Within DFT (PBEsol), orthorhombic B5P2As2Sb [Imm2] is found to have a cell volume per atom of 13.5 A^3/atom.
Within r²SCAN+U, rhombohedral ZnCr2SnO6 [R3] is found to have a modulus of elasticity in shear of 96.1 GPa, an E of 250 GPa, a Poisson ratio (ν) of 0.30, a mass density of 6.08 g/cm^3, a bulk modulus of elasticity of 204 GPa and an A^U of 0.06.
Within DFT (r2SCAN), YAg2Sb2 [Cmcm] is found to have a 4d-projected local density of states at the Fermi level per eV per yttrium atom of 0.33, a 4d-projected local density of states at the Fermi level per eV per silver atom of 0.039, a 5s-projected local density of states at the Fermi level per eV per antimony atom of 0.028 and a 5p-projected local density of states at the Fermi level per eV per antimony atom of 0.30.
rhombohedral MgCd3Ge8 [R-3m] was studied in DFT (r2SCAN), where its ΔEf equals 0.18 eV atom⁻¹.
TlPaO3 [Fd-3m] was studied in DFT (r2SCAN), where its mass density equals 8.43 g/cm^3 and its E_coh per atom equals 6.32 eV atom⁻¹.
trigonal CaPdSeO6 [P312] was studied in DFT (r2SCAN), where its electron Fröhlich coupling constant equals 3.23, its binding energy of the electron polaron equals 199 meV, its electron polaron mass equals 6.3 mₑ, its Fröhlich α (holes) equals 3.60, its polaronic binding energy of a hole equals 228 meV and its hole polaron effective mass equals 11 mₑ.
monoclinic Cs2OsH7 [C2/c] was studied in r²SCAN shifted to the HSE06 gap, where its theoretical excess of the optical onset over the energy gap equals 0.08 eV, its lowest photon energy with direct absorption coefficient α_dir ≥ 10 μm⁻¹ equals 2.33 eV, its absorption coefficient at 589 nm from direct transitions equals 0.00 per μm and its theoretical maximum power conversion efficiency of a 0.5 μm thick solar cell from direct absorption equals 9.1 %.
WMoN [P4/nmm] (on the lattice of VMoN) was studied in SevenNet-0 (machine-learned potential), where its wavenumber of the lowest-lying optical phonon at the Brillouin zone centre (negative if imaginary) equals 68.80 cm⁻¹.
Within r²SCAN+rVV10, orthorhombic BaSn2S4 [Pnma] is found to have an energy separation between the two highest valence bands of 0.11 eV.
Within DFT (r2SCAN), cubic Y4RhIn12 [Im-3m] is found to have a mean net atomic charge of Y from Bader analysis of 1.51 e, a mean net atomic charge of Rh from Bader analysis of -0.95 e and a mean net atomic charge of In from Bader analysis of -0.42 e.
monoclinic Ag2TiInO4 [C2/m] was studied in PBEsol+DMFT (remark: not the ground state), where its long-time d-shell moment in the paramagnet (maximum over sites) equals 0.804 μB, its largest unscreened (instantaneous) d-shell local moment equals 1.330 μB and its ratio of the quasiparticle effective mass to the band mass equals 4.270.
delafossite cuprous ferrite (start: r²SCAN) was studied in spin-polarised G0W0@r²SCAN (with PBEsol+U's spin-orbit coupling added), where its conduction band edge spin splitting (r2SCAN+G0W0 with SOC) equals 0.00 eV and its position of the lowest empty d state relative to the CBM from r²SCAN-based G₀W₀ with spin-orbit coupling equals 0.00 eV.
FeHf2Ga2 [P4/mbm] was studied in PET-OMat-S (machine-learned potential), where its ΔEf equals -0.35 eV atom⁻¹.
MgCdTe2 [Cm] was studied in r²SCAN+rVV10, where its mean net atomic charge of Mg from Bader analysis equals 1.60 e, its mean net atomic charge of Cd from Bader analysis equals 0.62 e and its mean net atomic charge of Te from Bader analysis equals -1.11 e.
monoclinic Li2Cu2ZrS4 [C2/m] was studied in DFT (r2SCAN), where its ⟨V_Bader⟩(Li) equals 4.0 Å3, its ⟨V_Bader⟩(Cu) equals 12.6 Å3, its ⟨V_Bader⟩(Zr) equals 12.3 Å3 and its ⟨V_Bader⟩(S) equals 27.1 Å3.
Within r²SCAN with HSE06 band edges, Mo3Nb on amorphous ZrO2 (remark: a learned potential made the glass; doubtful) is found to have a hole injection barrier of 3.949 eV.
orthorhombic Mg3Rh2Cu [Cmmm] was studied in DFT (r2SCAN), where its ΔEf equals -0.40 eV atom⁻¹.
tetragonal ScNi2P2 [I4/mmm] was studied in SCAN (remark: doubtful: it includes the strain energy of another functional's geometry), where its ΔEf equals -1.00 eV atom⁻¹.
Within DFT (r2SCAN), hexagonal Ba3CaGa3 [P63/mmc] is found to have a worst-axis ρ0λ of 52.2 ×10⁻¹⁶ Ω m².
Within r²SCAN with HSE06 band edges, Zn on S's site in Mg3ZnS4 [P-43m] (remark: further charges may be stable) is found to have a (2+/+) charge transition level above the VBM of 2.39 eV, a (2+/+) charge transition level below the CBM of 1.71 eV, a (+/0) charge transition level above the VBM of 2.75 eV, a (+/0) charge transition level below the CBM of 1.35 eV, a (0/-) charge transition level above the VBM of 3.77 eV and a (0/-) charge transition level below the CBM of 0.33 eV.
CsAcSe2 [P63/mmc] (+1.6% biaxial strain in the (11-20) plane) was studied in optB86b-vdW, where its cell volume per atom equals 38.6 A^3/atom.
Within DFT (r2SCAN), orthorhombic Mg3Rh5 [Cmmm] is found to have a ⟨V_Bader⟩(Mg) of 5.0 Å3 and a ⟨V_Bader⟩(Rh) of 20.2 Å3.
Within DFT (r2SCAN), hexagonal Zn2Sn3O8 [P63mc] (at 600 K) is found to have a κL ∥ a (within one 100 nm grain) of 3.5 W/(m K), a lattice contribution to the thermal conductivity along b within one grain of size 100 nm of 3.5 W/(m K) and a κL ∥ c (within one 100 nm grain) of 1.8 W/(m K).
Within DFT (r2SCAN), cubic YGaF6 [Fm-3m] (+2% biaxial strain in the (001) plane) (remark: without LO-TO splitting) is found to have an ω_max(Γ) of 622 cm⁻¹.